## BaAg2SbCl8 in P-1
r2SCAN+rVV10 results
energy above hull (E_hull): 100 meV atom⁻¹
atomization energy per atom: 3.12 eV per atom
electronic DOS g(EF): 0.28 per eV per atom
Sommerfeld constant without mass enhancement: 8.0 mJ/(mol K²)
density ρ: 3.77 g cm⁻³
ΔHf (incl. SOC): -1.300 eV per atom

## MnTeSe4 in C2/m
r2SCAN+rVV10 results
energy above hull (E_hull): 50 meV atom⁻¹
atomization energy per atom: 3.09 eV per atom
electronic DOS g(EF): 0.24 per eV per atom
Sommerfeld constant without mass enhancement: 3.36 mJ/(mol K²)
density ρ: 5.69 g cm⁻³
ΔHf (incl. SOC): -0.294 eV per atom

## Fe₅IrAl₆ in Cmmm
r2SCAN results
energy above hull (E_hull): 48 meV atom⁻¹
atomization energy per atom: 4.69 eV per atom
electronic DOS g(EF): 0.28 per eV per atom
Sommerfeld constant without mass enhancement: 7.8 mJ/(mol K²)
density ρ: 6.88 g cm⁻³
ΔHf (incl. SOC): -0.353 eV per atom

## LaYAu₂Ga₂ in P3̄m1
r2SCAN results
energy above hull (E_hull): 26 meV atom⁻¹
atomization energy per atom: 4.32 eV per atom
electronic DOS g(EF): 0.44 per eV per atom
Sommerfeld constant without mass enhancement: 6.18 mJ/(mol K²)
density ρ: 9.45 g cm⁻³
ΔHf (incl. SOC): -0.914 eV per atom

## Ag₂CuF₆ in P2₁/c
r2SCAN results
energy above hull (E_hull): 47 meV atom⁻¹
atomization energy per atom: 3.12 eV per atom
electronic DOS g(EF): 0.17 per eV per atom
Sommerfeld constant without mass enhancement: 3.69 mJ/(mol K²)
density ρ: 5.08 g cm⁻³

## Cu3AsS in P21/m
r2SCAN results
energy above hull (E_hull): 56 meV atom⁻¹
atomization energy per atom: 3.59 eV per atom
electronic DOS g(EF): 0.44 per eV per atom
Sommerfeld constant without mass enhancement: 5.15 mJ/(mol K²)
density ρ: 5.93 g cm⁻³

## BaRuGe in P4/nmm
r2SCAN+rVV10 results
energy above hull (E_hull): 12 meV atom⁻¹
atomization energy per atom: 4.83 eV per atom
electronic DOS g(EF): 0.41 per eV per atom
Sommerfeld constant without mass enhancement: 2.91 mJ/(mol K²)
density ρ: 6.82 g cm⁻³

## Hf₄CoCuAs₂ in Pm
r2SCAN results
energy above hull (E_hull): 36 meV atom⁻¹
atomization energy per atom: 5.70 eV per atom
electronic DOS g(EF): 0.52 per eV per atom
Sommerfeld constant without mass enhancement: 9.84 mJ/(mol K²)
density ρ: 11.87 g cm⁻³
ΔHf (incl. SOC): -0.729 eV per atom

## Hf₅FeRh₄ in P4/mmm
r2SCAN results
energy above hull (E_hull): 49 meV atom⁻¹
atomization energy per atom: 6.57 eV per atom
electronic DOS g(EF): 0.66 per eV per atom
Sommerfeld constant without mass enhancement: 15.5 mJ/(mol K²)
density ρ: 13.31 g cm⁻³
ΔHf (incl. SOC): -0.755 eV per atom

## Y₂Cu₅Zn₅ in Pmmm
r2SCAN results
energy above hull (E_hull): 0.0 meV atom⁻¹
atomization energy per atom: 3.24 eV per atom
electronic DOS g(EF): 0.50 per eV per atom
Sommerfeld constant without mass enhancement: 14.3 mJ/(mol K²)
density ρ: 7.36 g cm⁻³

## Mg₆RuZn₁₂ in R3̄
r2SCAN results
energy above hull (E_hull): 95 meV atom⁻¹
atomization energy per atom: 1.89 eV per atom
electronic DOS g(EF): 0.29 per eV per atom
Sommerfeld constant without mass enhancement: 12.7 mJ/(mol K²)
density ρ: 5.48 g cm⁻³

## Mg₄Cu in I4/m
r2SCAN results
energy above hull (E_hull): 44 meV atom⁻¹
atomization energy per atom: 2.16 eV per atom
electronic DOS g(EF): 0.30 per eV per atom
Sommerfeld constant without mass enhancement: 3.60 mJ/(mol K²)
density ρ: 2.75 g cm⁻³